Computed values

TiAlN2(001) (P4/mmm) [rock salt (100)]/GeSb2Te4(0001) (R-3m); r2SCAN+rVV10; minimum interfacial distance: 2.93 Å
Mo2Pt3Rh3 (space group Pm, No. 6); DFT-r2SCAN; C46: 0.9 GPa
IrV (space group Cmmm, No. 65); DFT-r2SCAN; total DOS at the Fermi energy calculated with SOC: 0.41 per eV per atom; cohesive energy E_c including the spin-orbit interaction: 6.09 eV per atom
CaAu2Ga (space group Pnma); DFT-r2SCAN; ε_1 at 633 nm: -2.6; imaginary permittivity ε″ at 633 nm: 19
Ir(100) (Fm-3m)/MnSe(100) (Fm-3m); r2SCAN+rVV10; minimum interfacial distance: 2.65 Å; interfacial dipole: 2.01 eV
cubic F6MgZr; DFT-r2SCAN; energy above the convex hull: 0.0 meV per atom; cohesive energy E_c: 5.55 eV per atom; D_calc: 3.00 g cm⁻³
Ga2GeO5 (space group Cmcm, No. 63), antisite Ga on the Ge sublattice; DD-RSH-CAM; (2+/1+) charge transition level above the VBM: 1.94 eV; (2+/1+) charge transition level below the CBM: 4.17 eV; (1+/1−) charge transition level above the VBM: 2.34 eV; (1+/1−) charge transition level below the CBM: 3.78 eV
O8P2TiY (space group C2, No. 5); r2SCAN+U; average Bader volume of Y: 12.7 Å3; average Bader volume of Ti: 8.5 Å3; average Bader volume of P: 2.8 Å3; average Bader volume of O: 14.7 Å3
FeO9Sr3Tc2 (space group P-3m1, No. 164); r2SCAN+U; principal EFG component V_zz at the Fe site: 0.04 ×10²¹ V/m²; principal EFG component V_zz at the Tc site: -0.30 ×10²¹ V/m²; η_Q(Tc): 0.00; magnitude of C_Q(Tc): 0.921 MHz; highest NQR transition frequency for Tc: 0.154 MHz
TaWRh6 (space group P4/mmm); DFT-r2SCAN; minimum Rh–Rh interatomic distance: 2.68 Å; d_NN(W–Rh): 2.70 Å; d_NN(Ta–Rh): 2.72 Å
Ag4ScSn (space group P6/mmm, No. 191); DFT-r2SCAN; principal EFG component V_zz at the Sc site: -3.57 ×10²¹ V/m²; η_Q(Sc): 0.00; magnitude of C_Q(Sc): 19.0 MHz; highest NQR transition frequency for Sc: 4.07 MHz; principal EFG component V_zz at the Ag site: 1.76 ×10²¹ V/m²; η_Q(Ag): 0.00
Ge3Ir2Mg2 (space group C2/m, No. 12); DFT-r2SCAN; ε_1 at 633 nm: 1.5; imaginary permittivity ε″ at 633 nm: 14
BaCeK2Se4 (space group P2/m, No. 10); r2SCAN+rVV10; m_h* (⊥ bc plane): 0.65 mₑ; hole eff. mass (b direction): 1.6 mₑ; hole effective mass along c: 2.3 mₑ
InNTi2 (space group P6_3/mmc, No. 194); DFT-r2SCAN; D_calc: 6.52 g cm⁻³; signed distance to the hull of all other phases (positive above): -39 meV per atom; cohesive energy E_c: 5.34 eV per atom; DOS at E_F: 0.55 per eV per atom; vs experimental value: density = 6.54 g/cm³ (theoretical density from lattice parameters)
Al6Co5Mn (space group Cmmm, No. 65); DFT-r2SCAN; C11: 327 GPa; C12: 37.3 GPa; C13: 131 GPa; C22: 330 GPa; C23: 126 GPa; C33: 218 GPa
Cs2MoO12U3 (space group R-3m, No. 166); r2SCAN+U shifted to the HSE06 gap; calculated offset of the absorption onset above the band gap: 0.60 eV; direct optical absorption onset E_onset at 10 μm⁻¹: 2.24 eV; α_dir(589 nm): 3.8 per μm; limiting efficiency of a 0.5-micrometre-thick solar cell based on the direct absorption spectrum: 16.8 %